First-principles data

Within r²SCAN with HSE06 band edges, Ag on Bi's site in AgBiS2 (R-3m) (in the growth that favours it most) (remark: further charges may be stable) is found to have a defect formation energy E^f for a mid-gap Fermi level of 0.13 eV.
Within r²SCAN+rVV10 with HSE06 band edges, As on Se's site in RbBSe3 (P21/c) (site 4e at 0.44 0.68 0.68, in the growth that favours it most) is found to have a defect formation energy E^f for a mid-gap Fermi level of 0.55 eV.
Within r²SCAN+rVV10 with HSE06 band edges, a Te vacancy defect in ordered InTe0.5Se0.5 (P-6m2, no. 187) (in the growth that favours it most) is found to have a defect formation energy E^f for a mid-gap Fermi level of 0.85 eV.
A B vacancy defect in cristobalite-type BAsO4 (I-4, no. 82) (in the growth that favours it most) was studied in r²SCAN with HSE06 band edges (remark: further charges may be stable), where its defect formation energy E^f for a mid-gap Fermi level equals 5.45 eV.
Within r²SCAN+rVV10 with HSE06 band edges, Sb on Se's site in HfSe3 (P21/m) (site 2e at 0.61 0.25 0.83, in the growth that favours it most) is found to have a defect formation energy E^f for a mid-gap Fermi level of 2.15 eV.
Within r²SCAN+rVV10 with HSE06 band edges, Zn-site Pr in ordered Mg0.5Zn0.5Se (Cm, no. 8) (site 2a at 0.49 0 0.49, in the growth that favours it most) (remark: further charges may be stable) is found to have a defect formation energy E^f for a mid-gap Fermi level of 1.42 eV.
A native Si interstitial in spurrite Ca5Si2O11C (in the growth that favours it most) was studied in r²SCAN with HSE06 band edges (remark: further charges may be stable), where its defect formation energy E^f for a mid-gap Fermi level equals 6.59 eV.
Within r²SCAN+rVV10 with HSE06 band edges, S-site N in ordered Mg0.2Cd0.8S (R3m, no. 160) (site 3a at 0 0 0.35, in the growth that favours it most) (remark: further charges may be stable) is found to have a defect formation energy E^f for a mid-gap Fermi level of 2.69 eV.
H in an interstitial position in 2H β-CuSCN (in the growth that favours it most) was studied in r²SCAN with HSE06 band edges, where its defect formation energy E^f for a mid-gap Fermi level equals 0.97 eV.
Within r²SCAN+rVV10 with HSE06 band edges, O-site N in C12H10MgO5S (C2/c, no. 15) (site 8f at 0.02 0.24 0.97, in equilibrium with the phases into which the crystal would decompose) is found to have a defect formation energy E^f for a mid-gap Fermi level of 2.71 eV.
Interstitial H in SiP2O7 (P63/m) (in the growth that favours it most) was studied in r²SCAN with HSE06 band edges, where its defect formation energy E^f for a mid-gap Fermi level equals 2.16 eV.
Within r²SCAN with HSE06 band edges, Sn-site Al in SnHf3Sr4O12 (P-1, no. 2) (in the growth that favours it most) (remark: further charges may be stable) is found to have a defect formation energy E^f for a mid-gap Fermi level of -0.27 eV.
Within r²SCAN+rVV10 with HSE06 band edges, Y-site Dy in Y2TeSe2 (Immm, no. 71) (in the growth that favours it most) is found to have a defect formation energy E^f for a mid-gap Fermi level of 0.07 eV.
S vacancy in Ag2ZnSiS4 (Pmn21) (site 2a at 0 0.39 0.85, in the growth that favours it most) was studied in r²SCAN with HSE06 band edges, where its defect formation energy E^f for a mid-gap Fermi level equals 1.68 eV.
Within r²SCAN with HSE06 band edges, a S vacancy defect in wurtz-stannite HgCu2SiS4 (site 2a at 0 0.36 0.09, in the growth that favours it most) is found to have a defect formation energy E^f for a mid-gap Fermi level of 1.33 eV.
Tm on Zn's site in ZnGa2GeN4 (I-42m) (in equilibrium with the phases into which the crystal would decompose) was studied in r²SCAN with HSE06 band edges, where its defect formation energy E^f for a mid-gap Fermi level equals 1.23 eV.
Te vacancy in rhombohedral Bi2Te3 (R-3m) (site 6c at 0 0 0.21, in the growth that favours it most) was studied in r²SCAN+rVV10 with HSE06 band edges (remark: further charges may be stable), where its defect formation energy E^f for a mid-gap Fermi level equals 1.17 eV.
Within r²SCAN with HSE06 band edges, Si-site Al in MgCa2Li4Si2N6 (C2/m, no. 12) (in the growth that favours it most) (remark: further charges may be stable) is found to have a defect formation energy E^f for a mid-gap Fermi level of 0.13 eV.
H in an interstitial position in GaZnAsS (R3m, no. 160) (in the growth that favours it most) was studied in r²SCAN with HSE06 band edges, where its defect formation energy E^f for a mid-gap Fermi level equals 2.04 eV.
A Sr vacancy defect in Sr2GeSe4 (Ama2, no. 40) (site 4b at 0.25 0.19 0.45, in the growth that favours it most) was studied in r²SCAN+rVV10 with HSE06 band edges (remark: further charges may be stable), where its defect formation energy E^f for a mid-gap Fermi level equals 0.79 eV.
Within r²SCAN with HSE06 band edges, interstitial H in Zr(PO4)F (C2/c) (in the growth that favours it most) is found to have a defect formation energy E^f for a mid-gap Fermi level of 0.66 eV.
Within r²SCAN+rVV10 with HSE06 band edges, Sb on Te's site in ScSiTe3 (P-31m) (in the growth that favours it most) is found to have a defect formation energy E^f for a mid-gap Fermi level of 1.51 eV.
Within r²SCAN with HSE06 band edges, interstitial H in Mg2SnGeN4 (Pmn21) (in the growth that favours it most) is found to have a defect formation energy E^f for a mid-gap Fermi level of 0.58 eV.
O-site F in Ru2K4OCl10 (I4/mmm, no. 139) (in equilibrium with the phases into which the crystal would decompose) was studied in r²SCAN+rVV10 with HSE06 band edges, where its defect formation energy E^f for a mid-gap Fermi level equals -0.23 eV.
Within r²SCAN with HSE06 band edges, a Mg-on-Zn antisite defect in ordered Mg0.25Zn0.75Se (P-43m, no. 215) (in the growth that favours it most) is found to have a defect formation energy E^f for a mid-gap Fermi level of 0.02 eV.
S-site N in InCuSiS4 (I-4, no. 82) (in the growth that favours it most) was studied in r²SCAN with HSE06 band edges, where its defect formation energy E^f for a mid-gap Fermi level equals 2.36 eV.
S-site F in Al4CaS7 (Pmn21, no. 31) (site 4b at 0.12 0.31 0.31, in the growth that favours it most) was studied in r²SCAN with HSE06 band edges, where its defect formation energy E^f for a mid-gap Fermi level equals 0.63 eV.
Within r²SCAN with HSE06 band edges, a La vacancy defect in AgLaOS (P4/nmm, no. 129) (in the growth that favours it most) (remark: The perfect crystal gains by a distortion that a defect or a carrier set off in another calculation, so it is probably unstable at 0 K, and these numbers are for the undistorted form) is found to have a defect formation energy E^f for a mid-gap Fermi level of 2.97 eV.
Sn-site Al in SnMgN2 (I-42d, no. 122) (in equilibrium with the phases into which the crystal would decompose) was studied in r²SCAN with HSE06 band edges (remark: further charges may be stable), where its defect formation energy E^f for a mid-gap Fermi level equals 1.67 eV.
Within r²SCAN with HSE06 band edges, a Ge-on-S antisite defect in Cu2GeS3 (Imm2, no. 44) (site 2b at 0 0.5 0.26, in the growth that favours it most) (remark: further charges may be stable) is found to have a defect formation energy E^f for a mid-gap Fermi level of 0.75 eV.
Within r²SCAN+rVV10 with HSE06 band edges, a Zn-on-Mg antisite defect in Zn2HgMgSe4 (I-42m, no. 121) (in the growth that favours it most) is found to have a defect formation energy E^f for a mid-gap Fermi level of -0.06 eV.
A Sr vacancy defect in Ba6SrZrB6O18 (R-3, no. 148) (in the growth that favours it most) was studied in r²SCAN with HSE06 band edges (remark: further charges may be stable), where its defect formation energy E^f for a mid-gap Fermi level equals 1.16 eV.